DFT results

NaAlPo2 (I4/mcm) | r²SCAN+rVV10 | unit cell volume (16 atoms) 495.2 Å³